Calculated properties

## ScNbCo4 in F-43m
PBEsol+DMFT results
linear specific heat coefficient γ: 24.450 mJ/(mol K²)

## IrPd₈ in I4/mmm, on the lattice of IrFe8
PBEsol+DMFT results
linear specific heat coefficient γ: 25.236 mJ/(mol K²)

## CoNi₂Ga in P4/mmm, on the lattice of PtNi2Ga
PBEsol+DMFT results
linear specific heat coefficient γ: 76.16 mJ/(mol K²)

## CsCl-type RuAl
PBEsol+DMFT results
linear specific heat coefficient γ: 4.578 mJ/(mol K²)

## RuWO5 in Pmma, (100) surface, 5.8 Å film
PBEsol+DMFT results
linear specific heat coefficient γ: 12.103 mJ/(mol K²)

## Y2MnRe3Al4C2 in Fmmm
PBEsol+DMFT results
linear specific heat coefficient γ: 38.92 mJ/(mol K²)

## WNi₄Al₃ in I4/mmm, -1% uniaxial strain along [001]
PBEsol+DMFT results
linear specific heat coefficient γ: 11.352 mJ/(mol K²)

## Ru6CoAu in Pm-3, on the lattice of Ru6CoCu
PBEsol+DMFT results
linear specific heat coefficient γ: 39.096 mJ/(mol K²)

## Zr₂MoAg in P4/mmm
PBEsol+DMFT results
linear specific heat coefficient γ: 8.980 mJ/(mol K²)

## HfFe2B2 in I4/mmm, +0.75% biaxial strain in the (001) plane
PBEsol+DMFT results
linear specific heat coefficient γ: 27.675 mJ/(mol K²)

## NiTa₂S₆ in C2/m
PBEsol+DMFT results
linear specific heat coefficient γ: 3.231 mJ/(mol K²)

## TaFeN₄ in P2₁2₁2
PBEsol+DMFT results
linear specific heat coefficient γ: 13.776 mJ/(mol K²)

## Ta₄RhFe₃ in P4/mmm
PBEsol+DMFT results
linear specific heat coefficient γ: 66.528 mJ/(mol K²)

## RhNi₄ in I4/mmm
PBEsol+DMFT results
linear specific heat coefficient γ: 56.15 mJ/(mol K²)

## Co5AlSi4 in P4/mmm
PBEsol+DMFT results
linear specific heat coefficient γ: 38.94 mJ/(mol K²)

## Hf₅Mn₄Cu in P4/mmm, -2.4% uniaxial strain along [110]
PBEsol+DMFT results
linear specific heat coefficient γ: 43.67 mJ/(mol K²)

## bcc Cr, -1% biaxial strain in the (001) plane
PBEsol+DMFT results
linear specific heat coefficient γ: 1.861 mJ/(mol K²)
measured: unstrained Cr (bcc, Im-3m): Sommerfeld coefficient = 1.4 mJ/(mol K²)

## Mo₃PtS₇Te in P3m1
PBEsol+DMFT results
linear specific heat coefficient γ: 8.29 mJ/(mol K²)

## HfTiWSn in P4mm
PBEsol+DMFT results
linear specific heat coefficient γ: 6.172 mJ/(mol K²)

## TaNiSb in P6₃/mmc
PBEsol+DMFT results
linear specific heat coefficient γ: 5.544 mJ/(mol K²)

## Rh₃Al₅ in Cmm2
PBEsol+DMFT results
linear specific heat coefficient γ: 7.904 mJ/(mol K²)

## Ta₂Mo₂C₃ in C2/m
PBEsol+DMFT results
linear specific heat coefficient γ: 7.308 mJ/(mol K²)

## Mg₂CoZn₃ in R3̄m, +3.6% shear strain between [11-20] and [1-100]
PBEsol+DMFT results
linear specific heat coefficient γ: 10.788 mJ/(mol K²)

## Y₂RuNi in P4/mmm
PBEsol+DMFT results
linear specific heat coefficient γ: 4.492 mJ/(mol K²)

## Ti4CN3 in P2/c, (010) surface, 12.0 Å film
PBEsol+DMFT results
linear specific heat coefficient γ: 8.112 mJ/(mol K²)

## AlB2-type VB2 in P6/mmm, (10-11) surface, 3.9 Å film
PBEsol+DMFT results
linear specific heat coefficient γ: 3.516 mJ/(mol K²)

## MgZrNi₂ in Fm3̄m
PBEsol+DMFT results
linear specific heat coefficient γ: 7.564 mJ/(mol K²)

## NbWCo₈ in P4/m
PBEsol+DMFT results
linear specific heat coefficient γ: 76.37 mJ/(mol K²)

## Fe₂PtB₂ in P4/mbm
PBEsol+DMFT results
linear specific heat coefficient γ: 43.890 mJ/(mol K²)

## Ni₂Si in Fm3̄m
PBEsol+DMFT results
linear specific heat coefficient γ: 6.729 mJ/(mol K²)

## MgMn₂NAs in Cmcm
PBEsol+DMFT results
linear specific heat coefficient γ: 28.985 mJ/(mol K²)

## V₂W₄C₃N₃ in P3m1, on the lattice of Nb2W4C3N3
PBEsol+DMFT results
linear specific heat coefficient γ: 7.91 mJ/(mol K²)